* As2 In1 N2 Sc3 [P3m1, #156]: r²SCAN lowest optical phonon at the zone centre (negative if imaginary) 22.25 cm⁻¹
* Sr3Al2WO9 [P-3m1], at 300 K: r²SCAN median free path (heat carriers) 24 nm, median speed (heat carriers) 3.7 km/s, median lifetime (heat carriers) 6.9 ps
* La1 N3 Zn3 [P6₃/mmc, #194]: r²SCAN nearest neighbours (Zn–N) 2.00 Å, nearest neighbours (La–N) 2.54 Å
* Ba3 Fe2 Ge4 O14 [C2, #5]: r2SCAN+U elastic constant (C46) -7.3 GPa
* Ag1 Au3 [I4/mmm, #139]: r²SCAN permittivity at 633 nm (ε1) -13, permittivity at 633 nm (ε2) 2.0
* beta-TaON [P2₁/c, #14], hole transport: HSE06+SOC Seebeck coefficient at 300 K (doping 1e+18 per cm³) 690 μV/K, Seebeck coefficient at 300 K (doping 1e+19 per cm³) 492 μV/K, Seebeck coefficient at 300 K (doping 1e+20 per cm³) 299 μV/K, Seebeck coefficient at 300 K (doping 1e+21 per cm³) 137 μV/K
* Ba1 In1 Mg2 Zn1 [I4mm, #107]: r²SCAN quadrupole coupling size (Mg) 1.49 MHz, highest NQR line (Mg) 0.446 MHz, field gradient Vzz (Zn) -0.59 ×10²¹ V/m², field gradient's asymmetry (Zn) 0.00, quadrupole coupling size (Zn) 1.75 MHz, highest NQR line (Zn) 0.526 MHz
* P1 Sb1 Ti1 Zr1 [P6̄m2, #187]: r²SCAN elastic constant (C11) 189 GPa, elastic constant (C12) 73.0 GPa, elastic constant (C13) 89.1 GPa, elastic constant (C33) 203 GPa, elastic constant (C44) 113 GPa